First-principles data

| Crystal | Space group | Theory | Result |
|---|---|---|---|
| Lu3Ga5O12 | Ia-3d | r2SCAN | average Bader volume of Lu 11.5 Å³; average Bader volume of Ga 8.0 Å³; average Bader volume of O 12.6 Å³ |
| PrCoGe3 | I4mm | r2SCAN | average Bader volume of Pr 20.0 Å³; average Bader volume of Co 14.2 Å³; average Bader volume of Ge 19.1 Å³ |
| FrNiAlF6 | Imma | r²SCAN+U | average Bader volume of Fr 37.9 Å³; average Bader volume of Ni 8.7 Å³; average Bader volume of Al 3.0 Å³; average Bader volume of F 13.4 Å³ |
| MnCo8 | I4/mmm | r2SCAN | average Bader volume of Mn 10.7 Å³; average Bader volume of Co 11.2 Å³ |
| LaRh6Sn4 | P-6m2 | r2SCAN | average Bader volume of La 21.6 Å³; average Bader volume of Rh 18.8 Å³; average Bader volume of Sn 17.1 Å³ |
| YHfTiIr2 | I-4m2 | r2SCAN | average Bader volume of Y 16.5 Å³; average Bader volume of Hf 14.7 Å³; average Bader volume of Ti 11.0 Å³; average Bader volume of Ir 30.0 Å³ |
| ordered TaW0.25Mo0.75 | Pmmm | r2SCAN | average Bader volume of Ta 15.3 Å³; average Bader volume of W 19.2 Å³; average Bader volume of Mo 17.7 Å³ |
| KBC3F5 | P21/c | r2SCAN | average Bader volume of K 20.1 Å³; average Bader volume of B 1.3 Å³; average Bader volume of C 9.3 Å³; average Bader volume of F 15.0 Å³ |
| PuCu6Al6 | Immm | r2SCAN | average Bader volume of Pu 20.8 Å³; average Bader volume of Cu 16.0 Å³; average Bader volume of Al 11.7 Å³ |
| Hf2WGa2 | P4/mbm | r2SCAN | average Bader volume of Hf 14.3 Å³; average Bader volume of W 22.8 Å³; average Bader volume of Ga 17.9 Å³ |
| C7H19CoN12 | P-1 | r²SCAN+rVV10 | average Bader volume of Co 8.0 Å³; average Bader volume of C 7.7 Å³; average Bader volume of N 13.1 Å³; average Bader volume of H 5.4 Å³ |
| Pb2ZnCl6 | C2/c | r²SCAN+rVV10 | average Bader volume of Pb 23.1 Å³; average Bader volume of Zn 12.0 Å³; average Bader volume of Cl 29.5 Å³ |
| Ba3Ag4In4 | Immm | r2SCAN | average Bader volume of Ba 29.6 Å³; average Bader volume of Ag 29.7 Å³; average Bader volume of In 30.5 Å³ |
| ZrNb2P | Cmcm | r2SCAN | average Bader volume of Zr 15.7 Å³; average Bader volume of Nb 18.2 Å³; average Bader volume of P 18.8 Å³ |
| Ti3MoC4 | R-3m | r2SCAN | average Bader volume of Ti 7.8 Å³; average Bader volume of Mo 10.9 Å³; average Bader volume of C 11.8 Å³ |
| Ba2Au3InGa4 | P-4m2 | r2SCAN | average Bader volume of Ba 25.8 Å³; average Bader volume of Au 27.8 Å³; average Bader volume of In 23.8 Å³; average Bader volume of Ga 18.7 Å³ |
| C4H2N4S4 | C2/c | r²SCAN+rVV10 | average Bader volume of C 9.3 Å³; average Bader volume of H 5.5 Å³; average Bader volume of N 14.4 Å³; average Bader volume of S 22.9 Å³ |
| Mg5Ag6 | Immm | r2SCAN | average Bader volume of Mg 6.5 Å³; average Bader volume of Ag 28.9 Å³ |
| K2MgV2O7 | P42/mnm | r2SCAN | average Bader volume of K 19.9 Å³; average Bader volume of Mg 5.3 Å³; average Bader volume of V 7.7 Å³; average Bader volume of O 19.2 Å³ |
| YIr6Si4 | P-6m2 | r2SCAN | average Bader volume of Y 13.7 Å³; average Bader volume of Ir 18.7 Å³; average Bader volume of Si 8.9 Å³ |
| C14H17N3O4S | P-1 | r²SCAN+rVV10 | average Bader volume of C 9.0 Å³; average Bader volume of H 5.6 Å³; average Bader volume of O 15.6 Å³; average Bader volume of N 13.9 Å³; average Bader volume of S 30.6 Å³ |
| Ti2Ni5Rh | Pbam | r2SCAN | average Bader volume of Ti 8.8 Å³; average Bader volume of Ni 12.2 Å³; average Bader volume of Rh 16.1 Å³ |
| C10H4Cl4O2 | I41/a | r²SCAN+rVV10 | average Bader volume of C 10.6 Å³; average Bader volume of H 3.7 Å³; average Bader volume of O 14.9 Å³; average Bader volume of Cl 29.3 Å³ |
| Mg5Pd4Zn4 | I4/m | r2SCAN | average Bader volume of Mg 6.7 Å³; average Bader volume of Pd 30.7 Å³; average Bader volume of Zn 15.2 Å³ |